| Compound | Symmetry | System | Functional | Remark | ΔEf [eV/atom] | experimental value |
|---|---|---|---|---|---|---|
| Gd2Ti0.25Sn1.75O7 | Fd-3m, #227 | statistically disordered mixed crystal | DFT-r2SCAN | - | -2.90 | - |
| OsAl2 | I4/mmm, #139 | - | OFR2 | - | -0.56 | - |
| Sr10CuRu4O20 | I4/m, #87 | - | r²SCAN+U | - | -2.42 | - |
| Pb3SnS4 | Pmm2 | - | PET-OMAD-S (machine-learned potential) | - | -0.53 | - |
| K2NaAcBr6 | P21/c, #14 | - | r²SCAN+rVV10 | - | -2.07 | - |
| antifluorite Ag2Te | - | - | DFT-r2SCAN | - | -0.05 | Ag2Te (P21/c): formation enthalpy = -36 kJ/mol (298.15 K) |
| C7H13N3 | P-1, #2 | - | r²SCAN+rVV10 | - | -0.12 | - |
| MgSn3O4 | Cmcm | - | rev-vdW-DF2 | doubtful: it includes the strain energy of another functional's geometry | -1.53 | - |